Co2 Mg1 Nb1 (space group Fm$\bar{3}$m)
functional: DFT (r2SCAN)
convex hull distance ΔE$_{hull}$: 12 meV atom⁻¹
energy of cohesion: 4.45 eV per atom
density of states at the Fermi level: 0.35 per eV per atom
bare Sommerfeld coefficient: 3.28 mJ/(mol K²)
ρ: 7.00 g/cm³

Ba5 Sc1 Se6 (space group C2/m)
functional: r²SCAN+rVV10
convex hull distance ΔE$_{hull}$: 88 meV atom⁻¹
energy of cohesion: 4.85 eV per atom
density of states at the Fermi level: 0.27 per eV per atom
bare Sommerfeld coefficient: 7.6 mJ/(mol K²)
ρ: 5.12 g/cm³